Simulation summary

BaIr4In6 [I-42m] by PET-MAD-S 1.6 (machine-learned potential) → volume of the conventional unit cell 497.8 Å³, number of formula units Z 2
C3H5AuFN [P2_1/m] by HSE06+D3 → volume of the conventional unit cell (22 atoms) 246.6 Å³
Ti6In2N [P4/mmm] by DFT-r2SCAN → volume of the conventional unit cell 144.8 Å³, number of formula units Z 1
BaCaMn2O6 [P-62c] by r2SCAN+U → volume of the conventional unit cell 238.6 Å³, number of formula units Z 2
Zn2SnTe4 [Fmm2] by DFT-PBEsol → volume of the conventional unit cell 866.9 Å³, number of atoms in the cell 28
ScAgZnAl [F-43m] by DFT-r2SCAN → volume of the conventional unit cell (16 atoms) 270.3 Å³
ordered Hg0.5Cd0.5Se [Pmc2_1] by AM05 → volume of the conventional unit cell 233.8 Å³, number of atoms in the cell 8
NaCd4O4 [I4/m] by DFT-PBEsol → volume of the conventional unit cell (Z = 2) 259.9 Å³